First-principles data

## LaIn$_3$O$_6$ (space group P2$_1$/m, monoclinic)
r²SCAN results
heat of formation: -2.26 eV per atom

## Co$_2$Al$_2$Si (space group P$\bar{3}$m1, trigonal)
GGA-PBEsol results
heat of formation: -0.59 eV per atom

## LaYIrGe$_2$ (space group C2/m, monoclinic)
r²SCAN results
heat of formation: -0.97 eV per atom

## GdFeSb$_3$ (space group Pbcm, orthorhombic)
r²SCAN results
heat of formation: -0.48 eV per atom

## CsGaUO$_2$(PO$_4$)$_2$ (space group P$\bar{1}$, triclinic)
r²SCAN results
heat of formation: -2.67 eV per atom

## In6As5N (space group P31m)
r²SCAN results
heat of formation: -0.28 eV per atom

## InMoO$_6$ (space group C2/m, monoclinic)
r²SCAN+rVV10 results
heat of formation: -1.59 eV per atom

## RuAuZn$_2$ (space group P4/mmm, tetragonal)
r²SCAN results
heat of formation: -0.11 eV per atom

## Fe$_3$Co (space group P4/mmm, tetragonal)
r²SCAN results
heat of formation: -0.12 eV per atom

## Zr$_2$Au$_4$Ag$_3$ (space group C2/m, monoclinic)
r²SCAN results
heat of formation: -0.34 eV per atom

## C$_7$H$_8$ClNO$_3$S (space group Cc, monoclinic)
r²SCAN+rVV10 results
heat of formation: -0.39 eV per atom

## Li4Ni3Co3O12 (space group P-1)
r²SCAN+U results
heat of formation: -1.38 eV per atom